Ac2SeTeF2 (P-3m1); r²SCAN+rVV10; cell volume (6 atoms): 147.4 Å³
In<sub>5</sub>NAs<sub>4</sub> (Imm2); r²SCAN; cell volume (20 atoms): 507.3 Å³; volume per atom: 25.36 Å³
KInTe<sub>2</sub> (R3m); r²SCAN+rVV10; cell volume (hexagonal axes): 465.1 Å³; number of formula units Z: 3
UIrGa<sub>5</sub> (P4/mmm); HSE; cell volume V: 123.5 Å³; number of atoms in the cell: 7
Pt<sub>2</sub>Ni<sub>3</sub>Al<sub>5</sub> (P4/mmm); r²SCAN+rVV10; unit cell volume: 127.3 Å³; number of formula units Z: 1
Rb<sub>3</sub>CrCl<sub>6</sub> (R-3c); r²SCAN+U+rVV10; cell volume V (hexagonal axes, 60 atoms): 1838 Å³; volume per atom: 30.64 Å³
La<sub>3</sub>Pb (Pm-3m); GGA-PBEsol; unit cell volume (Z = 1): 124.0 Å³
tristrontium tungstate (C2/m); r²SCAN; unit cell volume: 299.4 Å³; number of formula units Z: 2
Y<sub>2</sub>ScGa<sub>3</sub>O<sub>9</sub> (P6<sub>3</sub>); HSE; volume of the conventional unit cell (30 atoms): 353.6 Å³
PbClI (P4/nmm); GGA-PBEsol; cell volume V (Z = 2): 177.2 Å³
Pd<sub>3</sub>CuAgSb (Pm); HSE; cell volume V (Z = 1): 95.04 Å³; volume per atom: 15.84 Å³
CaHfSb2 (R3m); HSE; volume of the unit cell (hexagonal axes): 340.7 Å³; number of formula units Z: 3
LaCu<sub>4</sub>In (Cmmm); GGA-PBEsol; conventional cell volume: 203.6 Å³; number of atoms in the cell: 12
RuFeCoGa (F-43m); r²SCAN; volume of the conventional unit cell (16 atoms): 199.6 Å³
Y<sub>3</sub>LuGa<sub>3</sub>B (Cm); MACE-MPA-0 (machine-learned potential); volume of the unit cell (16 atoms): 352.6 Å³
RhCuAl<sub>2</sub> (C2/m); GGA-PBEsol; cell volume V: 107.9 Å³; number of atoms in the cell: 8